Formula & Symmetry & Theory & Result & measured \\
\hline
orthorhombic Sc$_{2}$MgPd$_{2}$ & Immm, no. 71 & r2SCAN & E above hull 41 meV/atom; atomisation energy per atom 4.29 eV/atom; total DOS at the Fermi energy 0.74 per eV per atom; bare Sommerfeld coefficient 8.75 mJ/(mol K²); D$_{calc}$ 5.71 g/cc & - \\
orthorhombic CaYbAgSi$_{3}$ & Fmmm, no. 69 & r2SCAN & E above hull 0.0 meV/atom; atomisation energy per atom 4.05 eV/atom; total DOS at the Fermi energy 0.35 per eV per atom; bare Sommerfeld coefficient 4.98 mJ/(mol K²); D$_{calc}$ 5.41 g/cc; formation energy with SOC -0.556 eV/atom & - \\
tetragonal SrMgPd$_{2}$Al & I$\bar{4}$m2, no. 119 & r2SCAN & E above hull 45 meV/atom; atomisation energy per atom 3.72 eV/atom; total DOS at the Fermi energy 0.41 per eV per atom; bare Sommerfeld coefficient 4.80 mJ/(mol K²); D$_{calc}$ 5.57 g/cc & - \\
monoclinic Sr$_{3}$Pt$_{4}$Si$_{2}$ & C2/m, no. 12 & r2SCAN & E above hull 47 meV/atom; atomisation energy per atom 5.16 eV/atom; total DOS at the Fermi energy 0.35 per eV per atom; bare Sommerfeld coefficient 7.47 mJ/(mol K²); D$_{calc}$ 8.96 g/cc; formation energy with SOC -0.970 eV/atom & - \\
tetragonal Ba$_{2}$MgPt$_{3}$Sn$_{4}$ & P$\bar{4}$m2, no. 115 & r2SCAN & E above hull 55 meV/atom; atomisation energy per atom 4.37 eV/atom; total DOS at the Fermi energy 0.45 per eV per atom; bare Sommerfeld coefficient 10.7 mJ/(mol K²); D$_{calc}$ 9.02 g/cc; formation energy with SOC -0.763 eV/atom & - \\
hexagonal molybdenum mononitride (MoN) & P6$_{3}$/mmc, no. 194 & r2SCAN & E above hull 47 meV/atom; atomisation energy per atom 5.71 eV/atom; total DOS at the Fermi energy 0.34 per eV per atom; bare Sommerfeld coefficient 1.62 mJ/(mol K²); D$_{calc}$ 9.14 g/cc & MoN (hexagonal): density 9.18 g/cm³ (theoretical (full) density) \\
hexagonal Hf$_{3}$IrAu$_{2}$Al$_{3}$ & P$\bar{6}$2m, no. 189 & r2SCAN & E above hull 0.0 meV/atom; atomisation energy per atom 5.68 eV/atom; total DOS at the Fermi energy 0.41 per eV per atom; bare Sommerfeld coefficient 8.64 mJ/(mol K²); D$_{calc}$ 12.5 g/cc; formation energy with SOC -0.849 eV/atom & - \\
tetragonal ScMg$_{2}$SnC & P4/mmm, no. 123 & r2SCAN & E above hull 98 meV/atom; atomisation energy per atom 3.98 eV/atom; total DOS at the Fermi energy 0.46 per eV per atom; bare Sommerfeld coefficient 5.45 mJ/(mol K²); D$_{calc}$ 4.19 g/cc; formation energy with SOC -0.318 eV/atom & - \\